Simulation summary

* Ba₂HfZrO₆ (Fm-3m): r²SCAN static dielectric constant 44.5
* Mg3V2O8 (Cmce): PBEsol static dielectric constant 9.4 [experimental value: static permittivity = 9.1 (orthorhombic, ceramic, at microwave frequency)]
* LaCuF₆ (R-3): r2SCAN and HSE06 static dielectric constant 9.2
* Y₂Na₂S₂TeSe (Amm2): r2SCAN+D3(BJ) static dielectric constant 17.6
* Cu₂MgCr₄S₈ (R-3m): r2SCAN and HSE06 static dielectric constant 13.0
* cubic sodium chlorate: revPBE+D3 static dielectric constant 5.3 [experimental value: static permittivity = 5.9 (G0_3, at 1.6 MHz)]
* Cd2ZnSeTe2 (I-4m2): PBEsol (remark: doubtful) static dielectric constant 12.0
* Sr2YTaO6 (P21/c): RPBE static dielectric constant 36.3 [experimental value: Sr(Y0.5Ta0.5)O3 (alloy, perovskite): static permittivity = 28 (ceramic, microwave frequency)]
* SrGeIrO₆ (P-31c): r2SCAN and HSE06 static dielectric constant 13.8
* BaZnAsF (P4/nmm): r²SCAN static dielectric constant 16.4
* K₂Cd₂Ge₂O₇ (C222₁): PBE0 static dielectric constant 7.6
* digallium pentatelluride (I4/m), ε_[001] = -2.4%, uniaxial: r²SCAN static dielectric constant 21.4